Q: What does DFT-PBE give for BaCrSb2 in I4/mmm (remark: not the ground state)?
A: The unit cell volume (Z = 4) is 499.5 Å³.